First-principles data

Q: What does GGA-PBE give for TiTaNb5N7 (space group #107)?
A: The unit cell volume (28 atoms) is 298.0 Å³.

Task: estimate the r²SCAN result for BeV2O6 (space group #2).
Answer: unit cell volume (18 atoms) 387.7 Å³

Task: estimate the GGA-PBE result for nickeline (NiAs) (space group P63/mmc).
Answer: volume of the conventional unit cell 58.22 Å³, number of formula units Z 2 and volume per atom 14.55 Å³

Task: estimate the rev-vdW-DF2 result for LiBa4N3 (space group #160).
Answer: unit cell volume (hexagonal axes) 580.1 Å³ and number of formula units Z 3

Q: What does PBEsol+D3(BJ) give for GaAl4Sb2As3 (space group #119)?
A: The cell volume is 498.3 Å³, the number of atoms in the cell is 20 and the volume per atom is 24.91 Å³.

Task: estimate the r²SCAN result for Pd13Be11Ga2 (space group Cmmm).
Answer: volume of the unit cell 608.4 Å³ and number of formula units Z 2

Q: What does LAK give for hcp Al (space group #194)?
A: The volume of the unit cell (2 atoms) is 31.81 Å³.

Task: estimate the r²SCAN result for stannite Cu2ZnGeS4 (space group I-42m).
Answer: unit-cell volume 296.3 Å³ and number of atoms in the cell 16

Q: What does r²SCAN give for LaHgGa (space group #186)?
A: The unit cell volume (6 atoms) is 151.7 Å³.

Task: estimate the HSE06+D3 result for Ba2B10O17 (space group #2).
Answer: unit cell volume (Z = 2) 611.9 Å³ and volume per atom 10.55 Å³

Task: estimate the LDA result for cubic AlSb.
Answer: volume of the conventional unit cell (Z = 4) 230.3 Å³

Q: What does OFR2 give for In3Ga4AlAs8 (space group #6)?
A: The unit cell volume is 391.8 Å³ and the number of formula units Z is 1.

Q: What does SCAN+rVV10 give for Al2O3 (space group #148)?
A: The unit-cell volume (hexagonal axes) is 265.0 Å³ and the number of atoms in the cell is 30.

Task: estimate the HSE06 result for TiMo2Si6 (space group #21).
Answer: unit cell volume (Z = 2) 241.1 Å³

Q: What does r²SCAN give for NaTlO2 (space group R-3m)?
A: The unit cell volume (hexagonal axes, Z = 3) is 161.1 Å³.

Task: estimate the GGA-PBEsol result for Pt5ZnAl2 (space group #65).
Answer: volume of the unit cell 229.1 Å³ and number of formula units Z 2